{"formula": "Cu3Ag2Al8", "sg": "Cmmm, orthorhombic", "xc": "DFT-r2SCAN", "interband part of Im ε(ω) at a photon energy of 0.5 eV": 42, "interband part of Im ε(ω) at a photon energy of 0.75 eV": 20, "interband part of Im ε(ω) at a photon energy of 1 eV": 15, "interband part of Im ε(ω) at a photon energy of 1.25 eV": 10, "interband part of Im ε(ω) at a photon energy of 1.5 eV": 10, "interband part of Im ε(ω) at a photon energy of 2 eV": 25}
{"formula": "Ac2SiBr2", "sg": "P-3m1, trigonal", "xc": "r2SCAN+rVV10", "zz component of the Ac electric-field-gradient tensor in its principal axis system [×10²¹ V/m²]": 9.20, "quadrupole asymmetry parameter for actinium": 0.00, "zz component of the Si electric-field-gradient tensor in its principal axis system [×10²¹ V/m²]": -0.123, "zz component of the Br electric-field-gradient tensor in its principal axis system [×10²¹ V/m²]": -2.13, "quadrupole asymmetry parameter for bromine": 0.00}
{"formula": "Ca2VO3(AsO4)", "sg": "Cm", "xc": "DFT-r2SCAN", "remark": "signs depend on the cell's orientation", "piezoelectric matrix element d31 (strain-charge form) [pC/N]": 0.9, "piezoelectric matrix element d32 (strain-charge form) [pC/N]": -2.0, "piezoelectric matrix element d33 (strain-charge form) [pC/N]": 1.7, "piezoelectric matrix element d35 (strain-charge form) [pC/N]": -0.2}
{"formula": "Ti2NbN3", "sg": "Immm, orthorhombic", "xc": "DFT-r2SCAN", "daylight transmittance of a 10 nm film [%]": 53, "width of the hyperbolic region [eV]": 0.00, "average interband ε₂ between 800 and 2500 nm": 36}
{"formula": "LaBeH5", "sg": "Imm2, orthorhombic", "xc": "DFT-HSE06", "calculated energy band gap [eV]": 0.0}
{"formula": "ScPd4In", "sg": "C2/m, monoclinic", "xc": "DFT-r2SCAN", "Fermi-level DOS projected onto Sc 3d orbitals (per eV per Sc atom)": 0.46, "Fermi-level DOS projected onto Pd 4d orbitals (per eV per Pd atom)": 0.16, "Fermi-level DOS projected onto In 5s orbitals (per eV per In atom)": 0.073, "Fermi-level DOS projected onto In 5p orbitals (per eV per In atom)": 0.42}
{"formula": "K5NaO2Cl2", "sg": "Amm2, orthorhombic", "xc": "r2SCAN+rVV10", "mean Bader atomic volume of potassium [Å^3]": 21.7, "mean Bader atomic volume of sodium [Å^3]": 11.3, "mean Bader atomic volume of oxygen [Å^3]": 22.1, "mean Bader atomic volume of chlorine [Å^3]": 40.2}
{"formula": "CaSnV2O8", "sg": "C2/m, monoclinic", "case": "hole carriers", "xc": "HSE06+SOC", "Seebeck coefficient at 900 K and a carrier concentration of 1e+18 cm⁻³ [μV/K]": 773, "Seebeck coefficient at 900 K and a carrier concentration of 1e+19 cm⁻³ [μV/K]": 574, "Seebeck coefficient at 900 K and a carrier concentration of 1e+20 cm⁻³ [μV/K]": 378, "Seebeck coefficient at 900 K and a carrier concentration of 1e+21 cm⁻³ [μV/K]": 191}
{"formula": "Ba2MgBi2F2", "sg": "P4/nmm, tetragonal", "xc": "r2SCAN+rVV10", "minimum ħω_p over polarizations [eV]": 0.01, "plasma frequency anisotropy ωp,mid/ωp,max along the principal axes": 1, "solar absorption efficiency of a flat surface [%]": 58, "light transmittance τv of a layer of thickness 200 nm under daylight illumination [%]": 25, "LSPR quality factor −ε′/ε″ (λ = 555 nm)": 0.00, "reflectance R at λ = 555 nm [%]": 19}
{"formula": "V2OF7", "sg": "Cm, monoclinic", "xc": "r2SCAN+U+rVV10", "zz component of the O electric-field-gradient tensor in its principal axis system [×10²¹ V/m²]": 4.40, "quadrupole asymmetry parameter for oxygen": 0.69, "magnitude of CQ(O) [MHz]": 2.73, "highest nuclear quadrupole resonance frequency of oxygen [MHz]": 0.759}
{"formula": "PbCdI2Br2", "sg": "C2/m", "xc": "r2SCAN+rVV10", "ΔE_hull [meV per atom]": 30, "atomisation energy per atom [eV/atom]": 2.58, "D_calc [g/cm^3]": 5.68, "heat of formation with spin-orbit effects included [eV/atom]": -0.809}
{"formula": "Ca2PdSn6", "sg": "Amm2, orthorhombic", "xc": "DFT-r2SCAN", "electronic density of states at the Fermi level N(EF) [per eV per atom]": 0.38}
{"formula": "tetragonal scheelite bismuth vanadium tetraoxide", "xc": "DFT-r2SCAN", "minimum optical phonon frequency ω_min at the Γ point (imaginary modes negative) [cm^-1]": 55.50}
{"formula": "Au4CuSi", "sg": "Cmmm, orthorhombic", "xc": "SCAN", "remark": "doubtful: it includes the strain energy of another functional's geometry", "formation energy [eV/atom]": 0.0}
{"formula": "Y6Zn23", "sg": "Fm-3m, cubic", "case": "V(Y)^{×} defect, in the yttrium-rich limit", "xc": "DFT-r2SCAN", "formation energy before geometry optimization [eV]": 3.08}
{"formula": "HfTaSe4", "sg": "C2/m, monoclinic", "xc": "r2SCAN+rVV10", "unscreened Drude plasma frequency ħω_p [eV]": 3.48, "lowest principal unscreened plasma frequency [eV]": 1.10, "lowest plasmon energy [eV]": 20.19, "solar absorptance αs (opaque) [%]": 62, "daylight transmittance of a 10 nm film [%]": 48, "width of the hyperbolic region [eV]": 0.57}
{"formula": "SrCuScS3", "sg": "Cmcm, orthorhombic", "case": "Sr(Cu) defect", "xc": "r2SCAN with HSE06 band edges", "(+/0) donor level above the valence band [eV]": 1.85, "(+/0) donor level below the conduction band [eV]": 0.03}
{"formula": "phenacite-type trigermanium tetranitride", "case": "O(N) defect, on the 2c lattice site with fractional coordinates 1/3, 2/3, 0.25", "xc": "r2SCAN with HSE06 band edges", "(+/−) transition level above the valence band [eV]": 2.94, "(+/−) transition level below the conduction band [eV]": 0.76}
{"formula": "Pmmn Ag3Sn(100)/Fm-3m Ca(111) interface", "xc": "r2SCAN+rVV10", "work of separation (WoS) [J/m2]": 1.69, "shortest interatomic distance across the interface [angstrom]": 2.92, "contact potential difference (CPD) [eV]": 1.43}
{"formula": "BaGdCl5", "sg": "C2/c, monoclinic", "case": "at 300 kelvin", "xc": "r2SCAN+rVV10", "phononic part of the thermal conductivity for heat flow along the crystallographic a axis [W m⁻¹ K⁻¹]": 0.99, "lattice thermal conductivity along the b axis [W m⁻¹ K⁻¹]": 0.68, "lattice part of the thermal conductivity along c [W m⁻¹ K⁻¹]": 1.0}
{"formula": "Nb5Ir7", "sg": "Pmm2", "xc": "DFT-r2SCAN", "interband part of Im ε(ω) at a photon energy of 3 eV": 25, "interband part of Im ε(ω) at a photon energy of 5 eV": 14}
{"formula": "Fe3Al2B2", "sg": "P2/m", "xc": "DFT-r2SCAN", "volume scaling exponent of the magnetic moment": 2.76, "incompressibility K [GPa]": 175}
{"formula": "Tl2RhF6", "sg": "Fm-3m, cubic", "xc": "DFT-PBEsol", "net magnetic moment μ [μ_B/atom]": 0.1}
{"formula": "Ba4NiAu", "sg": "C2/c, monoclinic", "xc": "DFT-r2SCAN", "electronic density of states at the Fermi level N(EF) [per eV per atom]": 0.85}